Task: estimate the r²SCAN result for SrLaIrN2 in I4mm.
Answer: largest atomic moment 0.54 μB, magnetisation 0.00 T, size of the spin polarisation at Fermi level 0.0 % and lead of parallel spins over the best other order -78 meV per magnetic atom

Task: estimate the GGA-PBE result for Eu3Ge5 in Cmcm, #63.
Answer: largest atomic moment 6.71 μB, magnetisation 0.00 T, size of the spin polarisation at Fermi level 0.0 % and lead of parallel spins over the best other order 0.0 meV per magnetic atom

Task: estimate the r²SCAN+U+rVV10 result for Cl6CrK2Na in Fm-3m, #225.
Answer: largest atomic moment 2.72 μB, magnetisation 0.00 T and lead of parallel spins over the best other order -2 meV per magnetic atom

Task: estimate the r²SCAN+U+rVV10 result for Br5F2Fe3 in P2/m, #10.
Answer: largest atomic moment 3.95 μB, magnetisation 0.00 T and lead of parallel spins over the best other order -20 meV per magnetic atom

Task: estimate the r²SCAN+U result for Li3FeF6 in R3 (remark: the magnetic order is undecided).
Answer: largest atomic moment 4.07 μB, magnetisation 0.00 T and lead of parallel spins over the best other order 0.0 meV per magnetic atom

Q: What does r²SCAN give for MgO5V4 in C2/m, #12?
A: The largest atomic moment is 2.08 μB, the magnetisation is 0.00 T and the lead of parallel spins over the best other order is -393.1 meV per magnetic atom.

Q: What does r²SCAN+rVV10 give for NbVO4 in P212121?
A: The largest atomic moment is 1.44 μB, the magnetisation is 0.34 T and the lead of parallel spins over the best other order is 20 meV per magnetic atom.

Q: What does GGA-PBE give for CoN2Sr2 in I4/mmm, #139?
A: The largest atomic moment is 1.23 μB, the magnetisation is 0.21 T, the size of the spin polarisation at Fermi level is 12 % and the lead of parallel spins over the best other order is 8 meV per magnetic atom.

Task: estimate the r²SCAN result for Ni3PtRh5 in Cmmm, #65 (remark: the magnetic order is undecided).
Answer: largest atomic moment 0.88 μB, magnetisation 0.40 T, size of the spin polarisation at Fermi level 28 % and lead of parallel spins over the best other order 1 meV per magnetic atom

Task: estimate the r²SCAN+U result for F6NaV2 in P4/nbm, #125.
Answer: largest atomic moment 1.87 μB and lead of parallel spins over the best other order 3 meV per magnetic atom

Q: What does r²SCAN give for Ge3La5 in P63/mcm, #193?
A: The largest atomic moment is 0.14 μB, the magnetisation is 0.06 T, the size of the spin polarisation at Fermi level is 26 % and the lead of parallel spins over the best other order is 5 meV per magnetic atom.

Task: estimate the r²SCAN result for double perovskite Ba2O6UY (remark: the magnetic order is undecided).
Answer: largest atomic moment 0.88 μB, magnetisation 0.00 T and lead of parallel spins over the best other order 0.0 meV per magnetic atom

Task: estimate the r²SCAN result for MgMn2Ni3Si3 in Pnma, #62 (remark: the magnetic order is undecided).
Answer: largest atomic moment 3.41 μB, magnetisation 0.66 T, size of the spin polarisation at Fermi level 15 % and lead of parallel spins over the best other order 2 meV per magnetic atom

Q: What does r²SCAN give for Ga5V2 in P4/mbm, #127?
A: The largest atomic moment is 1.74 μB, the magnetisation is 0.00 T, the size of the spin polarisation at Fermi level is 0.0 % and the lead of parallel spins over the best other order is -125 meV per magnetic atom.

Q: What does r²SCAN give for CoFe2Na2O5 in P21, #4?
A: The largest atomic moment is 3.50 μB, the magnetisation is 0.00 T and the lead of parallel spins over the best other order is -257 meV per magnetic atom.

Task: estimate the r²SCAN+rVV10 result for Cl5Rb3V in Cmcm, #63.
Answer: largest atomic moment 2.27 μB, magnetisation 0.00 T and lead of parallel spins over the best other order -357 meV per magnetic atom

Task: estimate the r²SCAN result for Ca26CrS27 in I4/mmm, #139 (remark: the magnetic order is undecided).
Answer: largest atomic moment 3.60 μB and magnetisation 0.04 T

Q: What does r²SCAN give for CGdRe2Si in Cmcm, #63?
A: The largest atomic moment is 7.00 μB, the magnetisation is 0.00 T, the size of the spin polarisation at Fermi level is 0.0 % and the lead of parallel spins over the best other order is -6 meV per magnetic atom.

Q: What does r²SCAN give for zinc manganite in I41/amd, #141?
A: The largest atomic moment is 3.23 μB, the magnetisation is 0.00 T and the lead of parallel spins over the best other order is -68 meV per magnetic atom.

Q: What does r²SCAN give for MnNiSb in F-43m, #216?
A: The largest atomic moment is 3.98 μB, the magnetisation is 0.85 T, the size of the spin polarisation at Fermi level is 41 % and the lead of parallel spins over the best other order is 19 meV per magnetic atom.
In experiments on MnNiSb (F-43m), the ordered moment is 3.85 μB (half-Heusler, for Mn, spin moment only, XMCD sum rules) and the saturation magnetisation is 0.84 T (cubic, 298 K).

Q: What does r²SCAN+U give for CoGeO6W in P42nm, #102?
A: The largest atomic moment is 2.60 μB, the magnetisation is 0.00 T and the lead of parallel spins over the best other order is -3 meV per magnetic atom.

Task: estimate the r²SCAN result for FeMoO5 in Cm, #8.
Answer: largest atomic moment 2.63 μB, magnetisation 0.00 T and lead of parallel spins over the best other order -11 meV per magnetic atom

Q: What does r²SCAN give for NaPd7H2 in Fm-3m (remark: the magnetic order is undecided)?
A: The largest atomic moment is 0.13 μB, the magnetisation is 0.06 T, the size of the spin polarisation at Fermi level is 29 % and the lead of parallel spins over the best other order is 0.0 meV per magnetic atom.

Task: estimate the r²SCAN+U+rVV10 result for manganese oxyhydroxide in Cmc21, #36.
Answer: largest atomic moment 3.32 μB, magnetisation 0.00 T and lead of parallel spins over the best other order -69 meV per magnetic atom

Q: What does r²SCAN give for gadolinium oxyfluoride in Cmcm, #63?
A: The largest atomic moment is 6.84 μB, the magnetisation is 0.00 T and the lead of parallel spins over the best other order is -4 meV per magnetic atom.

Task: estimate the r²SCAN result for Co2VSn in Fm-3m.
Answer: largest atomic moment 1.20 μB, magnetisation 0.66 T, size of the spin polarisation at Fermi level 100 % and lead of parallel spins over the best other order 82 meV per magnetic atom
Measurements on it find a saturation moment per atom of 0.3 μB (L2_1).

Q: What does r²SCAN+U give for B2Ba12Cr10O31 in P-6, #174?
A: The largest atomic moment is 2.40 μB, the magnetisation is 0.00 T and the lead of parallel spins over the best other order is -93 meV per magnetic atom.

Q: What does r²SCAN give for Co2SnSe3S in Cm?
A: The largest atomic moment is 2.22 μB, the magnetisation is 0.00 T and the lead of parallel spins over the best other order is -146 meV per magnetic atom.

Task: estimate the r²SCAN+U result for F3Li7Mn2O6 in C2/m, #12 (remark: the magnetic order is undecided).
Answer: largest atomic moment 2.61 μB, magnetisation 0.00 T and lead of parallel spins over the best other order 0.0 meV per magnetic atom

Q: What does r²SCAN give for Fe2SiW in Fm-3m, #225?
A: The largest atomic moment is 1.50 μB, the magnetisation is 0.00 T, the size of the spin polarisation at Fermi level is 0.0 % and the lead of parallel spins over the best other order is -26 meV per magnetic atom.

Q: What does r²SCAN+U give for Ba2CrRuO6 in Fm-3m?
A: The largest atomic moment is 2.32 μB, the magnetisation is 0.00 T and the lead of parallel spins over the best other order is -236.2 meV per magnetic atom.

Q: What does r²SCAN give for GdI5Zn in C2/c, #15 (remark: the magnetic order is undecided)?
A: The largest atomic moment is 7.01 μB, the magnetisation is 0.00 T and the lead of parallel spins over the best other order is 0.0 meV per magnetic atom.